Calculated properties

1. MgLaYAl (P4₂/mmc): vdW-DF2 volume of the unit cell (8 atoms) 226.3 Å³
2. Cu₃ZnO₄ (P-4m2): DFT (r2SCAN) volume of the conventional unit cell 353.0 Å³, number of atoms in the cell 32
3. Cu₂Ga₂SeTe₃ (P1): PET-MAD-S 1.6 (machine-learned potential) volume of the conventional unit cell 207.7 Å³, number of formula units Z 1
4. Hf₆BeSb₂ (P-62m): r²SCAN+rVV10 unit-cell volume (9 atoms) 181.5 Å³, volume per atom 20.17 Å³
5. Cs₂TlCoF₆ (C2/m): PBE+U unit cell volume (20 atoms) 403.6 Å³
6. LiCoSe₂ (R-3m): PET-OMat-S (machine-learned potential) unit cell volume (hexagonal axes) 204.5 Å³, number of atoms in the cell 12, volume per atom 17.04 Å³
7. InGaSeTe (Cm): DFT (PBEsol) unit-cell volume 587.5 Å³, number of formula units Z 6
8. CaPd₂Ge₂ (P4/nmm): DFT (r2SCAN) unit cell volume (Z = 2) 187.8 Å³
9. SrCaPBr (P4/mmm): DFT (PBEsol) volume of the conventional unit cell 109.3 Å³, number of formula units Z 1, volume per atom 27.32 Å³
10. Ti₂VNi (P4/mmm): hybrid DFT (HSE06) unit cell volume 56.10 Å³, number of atoms in the cell 4
11. MnPdGe (Pnma): DFT (r2SCAN) unit-cell volume (12 atoms) 185.5 Å³
12. LaAgSi (I4₁md): hybrid DFT (HSE06) volume of the unit cell 286.2 Å³, number of atoms in the cell 12
13. Lu3CuO6 (P-1): r²SCAN+U+rVV10 volume of the conventional unit cell 120.7 Å³, number of formula units Z 1
14. MgZn₃Se₄ (Cm): PET-OMAD-S (machine-learned potential) volume of the conventional unit cell 372.7 Å³, number of formula units Z 2
15. KNCO (R3m): LAK unit cell volume (hexagonal axes, Z = 3) 226.9 Å³, volume per atom 18.91 Å³
16. Ti₂NiB₂ (P4/mbm): SevenNet-0 (machine-learned potential) volume of the unit cell 104.4 Å³, number of atoms in the cell 10